| compound | space group | method | remark | result |
|---|---|---|---|---|
| monoclinic AgGeSiP3 | Cm | r2SCAN + spin-orbit coupling | The undoped crystal's own electrons and holes change the coefficient by 10 μV/K or more up to 10²⁰ per cm³ at 300 K, up to 10²⁰ at 600 K and up to 10²⁰ at 900 K, and the second set's often at heavier doping and lower temperature too. Those values, of which some even have their sign reversed, hang on the overlap, and on giving electrons and holes the same relaxation time. r2SCAN can close a real gap. HSE06 gives these bands a gap of 0.31 eV | intrinsic σ/τ at 300 K 5.0 ×10¹⁸ per Ω m s; intrinsic σ/τ at 600 K 9.6 ×10¹⁸ per Ω m s; intrinsic σ/τ at 900 K 16 ×10¹⁸ per Ω m s |
| monoclinic Bi4Te5Se | C2/m | r2SCAN + spin-orbit coupling | The undoped crystal's own electrons and holes change the coefficient by 10 μV/K or more up to 10²¹ per cm³ at 300 K, up to 10²¹ at 600 K and up to 10²¹ at 900 K, and the second set's often at heavier doping and lower temperature too. Those values, of which some even have their sign reversed, hang on the overlap, and on giving electrons and holes the same relaxation time. r2SCAN can close a real gap. HSE06 gives these bands no gap | undoped electrical conductivity normalised by relaxation time τ (third principal axis, 300 K) 3.5 ×10¹⁸ per Ω m s; undoped electrical conductivity normalised by relaxation time τ (third principal axis, 600 K) 4.6 ×10¹⁸ per Ω m s; undoped electrical conductivity normalised by relaxation time τ (third principal axis, 900 K) 5.9 ×10¹⁸ per Ω m s |
| rhombohedral CdAlSbTe | R3m | r2SCAN + spin-orbit coupling | - | intrinsic σ/τ at 900 K 0.0012 ×10¹⁸ per Ω m s |
| DyCdGa | P-62m | HSE | - | intrinsic electrical conductivity in the a direction divided by the relaxation time at 300 K 38 ×10¹⁸ per Ω m s; intrinsic electrical conductivity in the a direction divided by the relaxation time at 600 K 39 ×10¹⁸ per Ω m s; intrinsic electrical conductivity in the a direction divided by the relaxation time at 900 K 41 ×10¹⁸ per Ω m s; intrinsic c-axis conductivity per unit relaxation time (σc/τ) at T = 300 K 140 ×10¹⁸ per Ω m s; intrinsic c-axis conductivity per unit relaxation time (σc/τ) at T = 600 K 140 ×10¹⁸ per Ω m s; intrinsic c-axis conductivity per unit relaxation time (σc/τ) at T = 900 K 140 ×10¹⁸ per Ω m s |
| orthorhombic Mg6Ge2Si | Immm | HSE06 + spin-orbit coupling | - | intrinsic c-axis conductivity per unit relaxation time (σc/τ) at T = 300 K 0.00028 ×10¹⁸ per Ω m s; intrinsic c-axis conductivity per unit relaxation time (σc/τ) at T = 600 K 0.088 ×10¹⁸ per Ω m s; intrinsic c-axis conductivity per unit relaxation time (σc/τ) at T = 900 K 0.78 ×10¹⁸ per Ω m s |
| orthorhombic PbCdO3 | Pnma | r2SCAN + spin-orbit coupling | The undoped crystal's own electrons and holes change the coefficient by 10 μV/K or more up to 10¹⁹ per cm³ at 300 K, up to 10²⁰ at 600 K and up to 10²¹ at 900 K, and the second set's often at heavier doping and lower temperature too. Those values, of which some even have their sign reversed, hang on the gap, and on giving electrons and holes the same relaxation time. r2SCAN usually makes a gap too narrow | intrinsic electrical conductivity in the a direction divided by the relaxation time at 300 K 0.12 ×10¹⁸ per Ω m s; intrinsic electrical conductivity in the a direction divided by the relaxation time at 600 K 1.6 ×10¹⁸ per Ω m s; intrinsic electrical conductivity in the a direction divided by the relaxation time at 900 K 4.2 ×10¹⁸ per Ω m s; b-axis electrical conductivity per relaxation time σ/τ of the undoped material at 600 K 2.2 ×10¹⁸ per Ω m s; b-axis electrical conductivity per relaxation time σ/τ of the undoped material at 900 K 5.5 ×10¹⁸ per Ω m s |
| GeS | P21/m | r2SCAN + spin-orbit coupling | The undoped crystal's own electrons and holes change the coefficient by 10 μV/K or more up to 10¹⁹ per cm³ at 600 K and up to 10¹⁹ at 900 K, and the second set's often at heavier doping and lower temperature too. Those values hang on the gap, and on giving electrons and holes the same relaxation time. r2SCAN usually makes a gap too narrow. HSE06 gives these bands a gap of 0.47 eV | intrinsic σ/τ at 300 K 0.014 ×10¹⁸ per Ω m s; intrinsic σ/τ at 600 K 0.36 ×10¹⁸ per Ω m s; intrinsic σ/τ at 900 K 1.4 ×10¹⁸ per Ω m s |
| orthorhombic Sr2MgBiSb | Cmc21 | HSE06 + spin-orbit coupling | - | intrinsic electrical conductivity in the a direction divided by the relaxation time at 600 K 0.0016 ×10¹⁸ per Ω m s; intrinsic electrical conductivity in the a direction divided by the relaxation time at 900 K 0.051 ×10¹⁸ per Ω m s; b-axis electrical conductivity per relaxation time σ/τ of the undoped material at 600 K 0.00036 ×10¹⁸ per Ω m s; b-axis electrical conductivity per relaxation time σ/τ of the undoped material at 900 K 0.011 ×10¹⁸ per Ω m s; intrinsic c-axis conductivity per unit relaxation time (σc/τ) at T = 600 K 0.00054 ×10¹⁸ per Ω m s; intrinsic c-axis conductivity per unit relaxation time (σc/τ) at T = 900 K 0.017 ×10¹⁸ per Ω m s |
| ErAgSi | P-62m | r2SCAN + spin-orbit coupling | The undoped crystal's own electrons and holes change the coefficient by 10 μV/K or more up to 10²¹ per cm³ at 300 K, up to 10²¹ at 600 K and up to 10²¹ at 900 K, and the second set's often at heavier doping and lower temperature too. Those values, of which some even have their sign reversed, hang on the overlap, and on giving electrons and holes the same relaxation time. r2SCAN can close a real gap. In the DFT code and without spin-orbit coupling, HSE06 gives these bands no gap | intrinsic σ/τ at 300 K 41 ×10¹⁸ per Ω m s; intrinsic σ/τ at 600 K 45 ×10¹⁸ per Ω m s; intrinsic σ/τ at 900 K 50 ×10¹⁸ per Ω m s |
| Cu2GaAlTe4 | I-42m | HSE06 + spin-orbit coupling | - | intrinsic electrical conductivity in the a direction divided by the relaxation time at 600 K 0.00084 ×10¹⁸ per Ω m s; intrinsic electrical conductivity in the a direction divided by the relaxation time at 900 K 0.029 ×10¹⁸ per Ω m s; intrinsic c-axis conductivity per unit relaxation time (σc/τ) at T = 600 K 0.00070 ×10¹⁸ per Ω m s; intrinsic c-axis conductivity per unit relaxation time (σc/τ) at T = 900 K 0.023 ×10¹⁸ per Ω m s |
| tetragonal CuAlOSe | P4/nmm | HSE06 + spin-orbit coupling | - | intrinsic electrical conductivity in the a direction divided by the relaxation time at 300 K 40 ×10¹⁸ per Ω m s; intrinsic electrical conductivity in the a direction divided by the relaxation time at 600 K 51 ×10¹⁸ per Ω m s; intrinsic electrical conductivity in the a direction divided by the relaxation time at 900 K 65 ×10¹⁸ per Ω m s; intrinsic c-axis conductivity per unit relaxation time (σc/τ) at T = 300 K 13 ×10¹⁸ per Ω m s; intrinsic c-axis conductivity per unit relaxation time (σc/τ) at T = 600 K 14 ×10¹⁸ per Ω m s; intrinsic c-axis conductivity per unit relaxation time (σc/τ) at T = 900 K 14 ×10¹⁸ per Ω m s |
| Bi2SeS2 | Immm | r2SCAN + spin-orbit coupling | The undoped crystal's own electrons and holes change the coefficient by 10 μV/K or more up to 10¹⁹ per cm³ at 600 K and up to 10²⁰ at 900 K, and the second set's often at heavier doping and lower temperature too. Those values, of which some even have their sign reversed, hang on the gap, and on giving electrons and holes the same relaxation time. r2SCAN usually makes a gap too narrow. HSE06 gives these bands a gap of 0.41 eV | intrinsic c-axis conductivity per unit relaxation time (σc/τ) at T = 300 K 0.0018 ×10¹⁸ per Ω m s; intrinsic c-axis conductivity per unit relaxation time (σc/τ) at T = 600 K 0.16 ×10¹⁸ per Ω m s; intrinsic c-axis conductivity per unit relaxation time (σc/τ) at T = 900 K 0.98 ×10¹⁸ per Ω m s |